Computed values

Mg2Ag2Zn3 [C2/m] by r2SCAN meta-GGA -> elastic tensor component C$_{44}$ 38.4 GPa, elastic tensor component C$_{55}$ 23.5 GPa, elastic tensor component C$_{66}$ 18.1 GPa, elastic tensor component C$_{15}$ -2.0 GPa, elastic tensor component C$_{25}$ 7.1 GPa, elastic tensor component C$_{35}$ 15.2 GPa
orthorhombic AlOZr$_{3}$ [Cmcm, No. 63] by r2SCAN meta-GGA -> elastic tensor component C$_{44}$ 73.0 GPa, elastic tensor component C$_{55}$ 102 GPa, elastic tensor component C$_{66}$ 132 GPa
triclinic C$_{26}$H$_{6}$F$_{10}$N$_{2}$ [P$\bar{1}$, No. 2] by r²SCAN+rVV10 -> elastic tensor component C$_{45}$ 1.5 GPa, elastic tensor component C$_{46}$ -2.4 GPa, elastic tensor component C$_{56}$ -0.1 GPa
monoclinic CuNpSe$_{2}$ [P2$_{1}$/c, No. 14] by r2SCAN meta-GGA -> elastic tensor component C$_{46}$ -3.5 GPa
hexagonal AuCu$_{6}$Si [P$\bar{6}$m2, No. 187] by r2SCAN meta-GGA -> elastic tensor component C$_{11}$ 235 GPa, elastic tensor component C$_{12}$ 135 GPa, elastic tensor component C$_{13}$ 115 GPa, elastic tensor component C$_{33}$ 259 GPa, elastic tensor component C$_{44}$ 39.6 GPa
orthorhombic Co$_{2}$Rh$_{3}$V$_{3}$ [Immm, No. 71] by r2SCAN meta-GGA -> elastic tensor component C$_{44}$ 152 GPa, elastic tensor component C$_{55}$ 118 GPa, elastic tensor component C$_{66}$ 122 GPa
rhombohedral Br$_{12}$RhY$_{7}$ [R$\bar{3}$, No. 148] by r²SCAN+rVV10 -> elastic tensor component C$_{11}$ 45.5 GPa, elastic tensor component C$_{12}$ 14.1 GPa, elastic tensor component C$_{13}$ 12.2 GPa, elastic tensor component C$_{33}$ 20.9 GPa, elastic tensor component C$_{44}$ 16.8 GPa, elastic tensor component C$_{14}$ 6.7 GPa
orthorhombic strontium magnesium fluoride [Cmc2$_{1}$, No. 36] by r2SCAN meta-GGA -> elastic tensor component C$_{44}$ 20.7 GPa, elastic tensor component C$_{55}$ 58.7 GPa, elastic tensor component C$_{66}$ 34.7 GPa
monoclinic Au$_{2}$Ca$_{8}$Rh [C2/m, No. 12] by r2SCAN meta-GGA -> elastic tensor component C$_{11}$ 27.8 GPa, elastic tensor component C$_{12}$ 23.2 GPa, elastic tensor component C$_{13}$ 19.5 GPa, elastic tensor component C$_{22}$ 43.6 GPa, elastic tensor component C$_{23}$ 18.7 GPa, elastic tensor component C$_{33}$ 30.8 GPa
Sr2PtP2 [C2/m] by r2SCAN meta-GGA -> elastic tensor component C$_{44}$ 37.6 GPa, elastic tensor component C$_{55}$ 51.6 GPa, elastic tensor component C$_{66}$ 31.0 GPa, elastic tensor component C$_{15}$ -10.3 GPa, elastic tensor component C$_{25}$ 0.8 GPa, elastic tensor component C$_{35}$ -5.5 GPa
NaMoP2O7 [P21/c] by r²SCAN+U -> elastic tensor component C$_{46}$ -14.1 GPa
monoclinic CeCuOTe [P2$_{1}$/m, No. 11] by r2SCAN meta-GGA -> elastic tensor component C$_{46}$ -4.6 GPa